First-principles data

Crystal & Space group & Case & Method & Remark & Result \\
\hline
cubic NaTl2MoF6 & Fm-3m, no. 225 & - & r2SCAN+U & - & site moments (Mo) 1.74 μB; site moments (F) 0.03 μB \\
cubic HfCo4Au & F-43m, no. 216 & - & DFT-r2SCAN & - & field gradient Vzz (Hf) 0.00 ×10²¹ V/m²; field gradient Vzz (Co) -3.36 ×10²¹ V/m²; field gradient's asymmetry (Co) 0.00; quadrupole coupling size (Co) 34.1 MHz; highest NQR line (Co) 7.31 MHz; field gradient Vzz (Au) 0.00 ×10²¹ V/m² \\
LaMg3Bi3 & R-3 & - & r2SCAN+rVV10 & - & bulk modulus 37 GPa \\
CeHg2Co3F12 & C2/m & - & r2SCAN+U & - & electron density of states mass 29 m_e; effective density of conduction states at 300 K 4e+21 per cm³; distance to the next conduction band of its spin 0.13 eV; distance to the conduction bottom of the other spin 0.01 eV; hole mass 7.0 m_e; hole density of states mass 6.3 m_e \\
Na5TaO5 & C2/c & - & DFT-r2SCAN & - & vibrational free energy (50 K) 56 meV/atom; vibrational free energy (100 K) 54 meV/atom; vibrational free energy (200 K) 43 meV/atom; vibrational free energy (298 K) 24 meV/atom; vibrational free energy (600 K) -73 meV/atom; vibrational free energy (1000 K) -259 meV/atom \\
trigonal CaMg2(PO4)2 & P-3, no. 147 & - & DFT-r2SCAN & - & electronic permittivity 2.40; ionic permittivity 4.31; refractive index 1.55; birefringence 0.001; reflectance below the gap 0.047; electronic polarisability 13.2 Å³ per formula unit \\
monoclinic LuAsS2 & Cm, no. 8 & - & DFT (LDA) & doubtful: it includes the strain energy of another functional's geometry & energy of formation -1.31 eV per atom \\
orthorhombic Y6MgIn5(010) slab & Cmmm, no. 65 & Y2In termination above In & DFT-r2SCAN & - & work function 3.62 eV \\
P63/mmc Mg(0001) on Pm-3m SrTiO3(100) & - & - & r2SCAN+rVV10 & - & shortest distance across 1.96 Å; interface dipole 0.02 eV \\
perovskite KMgF3 & - & magnesium-on-potassium antisite defect, growth conditions most conducive to defect formation & r2SCAN with HSE06 band edges & - & formation energy with Fermi level at valence band top (charge +1) -4.86 eV; formation energy with Fermi level at valence band top (charge 0) 2.67 eV; formation energy with Fermi level at valence band top (charge -1) 11.03 eV \\
orthorhombic Ta3N5(100) slab & Cmcm, no. 63 & Ta3N5 termination above Ta3N5 & DFT-r2SCAN & - & outer atoms move out from slab middle (Ta) -0.13 Å \\
orthorhombic Ba2Sc2O5(211) slab & Ima2, no. 46 & - & DFT-r2SCAN & - & surface energy 0.95 J/m² \\
tetragonal Ag2BeSnS4 & I-4, no. 82 & - & DFT-r2SCAN & - & field gradient Vzz (S) 11.6 ×10²¹ V/m²; field gradient's asymmetry (S) 0.32; quadrupole coupling size (S) 19.5 MHz; highest NQR line (S) 9.90 MHz \\
orthorhombic Fe3IrPt4 & Pmma, no. 51 & Ir-193 Mossbauer data & DFT-r2SCAN & - & isomer shift against Ir metal (Ir) -0.17 mm/s \\
tetragonal Fr2YbCl4 & I4/mmm, no. 139 & - & DFT-r2SCAN & - & r2SCAN gap without the coupling 0.47 eV \\
trigonal NaSrScF6 & P312, no. 149 & - & optB88-vdW & without LO-TO splitting & top optical phonon 494 cm⁻¹ \\
Cd3Zn3S2Se4 & Cm & - & DFT-HSE06 & - & calculated widest gap near the Fermi level 2.027 eV; calculated gap between filled and empty levels 2.027 eV \\
X1-Y2SiO5 & - & vacant yttrium site, site 4e, (x, y, z) = (0.03, 0.13, 0.23), μ limit with the lowest defect E_form & r2SCAN with HSE06 band edges & - & formation energy with Fermi level in mid gap 0.70 eV \\
InGa7Sn2 & Cmmm & - & DFT-r2SCAN & - & mean Bader charge (In) 0.30 e; mean Bader charge (Ga) -0.06 e; mean Bader charge (Sn) 0.07 e \\
orthorhombic Sc3MgIn(100) slab & Cmcm, no. 63 & - & DFT-r2SCAN & - & work function 3.64 eV \\
triclinic Cd2P2O7(010) slab & P-1, no. 2 & half a layer of O termination above O, from the bulk band edges & DFT-HSE06 & - & surface ionization energy 8.80 eV \\
monoclinic Ag2Cu2TeO6(001) slab & C2/m, no. 12 & half a layer of Ag termination above 2 O, from the bulk band edges & DFT-HSE06 & - & surface ionization energy 4.76 eV \\
BaCeAgSeS2 & Cmcm & - & r2SCAN+rVV10 & - & field gradient Vzz (Se) -10.4 ×10²¹ V/m²; field gradient's asymmetry (Se) 0.42; field gradient Vzz (S) 5.80 ×10²¹ V/m²; field gradient's asymmetry (S) 0.08; quadrupole coupling size (S) 9.74 MHz; highest NQR line (S) 4.88 MHz \\
Ca2AgIn & - & thin film exposing the (100) face, t_film ≈ 10 Å, surface ∥ parent {110}_cubic, outermost Ca → Sr & DFT-PBEsol & doubtful & density of states within about 0.2 eV of the Fermi level 0.700 states/eV per atom \\
tetragonal MgYZn2Pb & I-4m2, no. 119 & - & DFT-HSE06 & - & lowest optical phonon at the zone centre (negative if imaginary) 67.31 cm⁻¹ \\
hexagonal Pd6Sn2Ge & P-6, no. 174 & - & DFT-r2SCAN & - & shear modulus 38 GPa; Young's modulus 106 GPa \\
monoclinic CaV3O8 & C2/m, no. 12 & start: r²SCAN & G0W0@r2SCAN & - & band gap by G0W0 from r2SCAN 1.53 eV; least direct gap within one spin by G0W0 from r2SCAN 1.63 eV; splitting of the conduction edge between the spins by G0W0 from r2SCAN 0.46 eV; splitting of the valence edge between the spins by G0W0 from r2SCAN 1.87 eV \\
hexagonal GdNiAs & P6_3/mmc, no. 194 & - & PBEsol+U & - & net moment 2.39 μB per atom \\
rhombohedral Y3SbO6 & R-3, no. 148 & - & vdW-DF2 & - & volume 16.2 Å³ per atom \\
triplite LiCu(SO4)F & - & - & r2SCAN+U & - & mean Bader basin volume (Li) 3.3 Å³; mean Bader basin volume (Cu) 9.7 Å³; mean Bader basin volume (S) 3.4 Å³; mean Bader basin volume (O) 14.3 Å³; mean Bader basin volume (F) 13.5 Å³ \\
Al2TiBr8 & C2/c & - & r2SCAN+U+rVV10 and HSE06 & - & electronic permittivity 3.14; ionic permittivity 1.08; refractive index 1.77; birefringence 0.086; reflectance below the gap 0.077; electronic polarisability 33.3 Å³ per formula unit \\
rhombohedral Rh2IrPt & R-3m, no. 166 & - & DFT-r2SCAN & - & mean Bader charge (Rh) 0.11 e; mean Bader charge (Ir) -0.04 e; mean Bader charge (Pt) -0.18 e \\